DFT results

* cubic Laves phase HfZn₂, under biaxial strain of +1.6% in the (001) plane: revPBE density of states N(E) averaged over approximately E_F ± 0.2 eV 1.146 states/eV per atom, ΔE vs. the undeformed cell 5.067 meV/atom, half-trace of the in-plane stress tensor (compression negative) 2.911 GPa
* SrZn₅ (space group P6/mmm, no. 191): LDA (VWN) density of states N(E) averaged over approximately E_F ± 0.2 eV 0.399 states/eV per atom
* L12 Pt₃Sn (space group Pm-3m, no. 221), pressure: 2 GPa: DFT (PBEsol) density of states N(E) averaged over approximately E_F ± 0.2 eV 0.293 states/eV per atom, ⟨v_F⟩ 3.148 10⁵ m/s, isotropically averaged Drude plasma energy 2.392 eV, ρ_0λ averaged over transport directions 30.04 10⁻¹⁶ Ω m²
* CrB-type NiB: r2SCAN meta-GGA density of states N(E) averaged over approximately E_F ± 0.2 eV 0.269 states/eV per atom, ⟨v_F⟩ 4.822 10⁵ m/s, isotropically averaged Drude plasma energy 5.066 eV, ρ_0λ averaged over transport directions 11.03 10⁻¹⁶ Ω m²
* kotulskite (PdTe), biaxially strained by +1.5% in the (0001) plane, cell otherwise fixed: WC density of states N(E) averaged over approximately E_F ± 0.2 eV 0.519 states/eV per atom, ⟨v_F⟩ 5.765 10⁵ m/s
* MoTaNbC₃ (space group I4mm, no. 107): DFT (PBEsol) density of states N(E) averaged over approximately E_F ± 0.2 eV 0.386 states/eV per atom, G_VRH 208.1 GPa, VRH-averaged elastic modulus E 517.6 GPa, c11 623.1 GPa, c12 269.5 GPa, c13 126.9 GPa
* NbMo (space group Cmme, no. 67): vdW-DF density of states N(E) averaged over approximately E_F ± 0.2 eV 0.692 states/eV per atom, ⟨v_F⟩ 6.124 10⁵ m/s, G_VRH 73.37 GPa, VRH-averaged elastic modulus E 196.3 GPa, VRH Poisson's ratio 0.338, longitudinal wave velocity of the polycrystalline aggregate 5.763 km/s
* V₃Ge (space group Pm-3n, no. 223), in the V₃Sn lattice: LDA (VWN) density of states N(E) averaged over approximately E_F ± 0.2 eV 1.561 states/eV per atom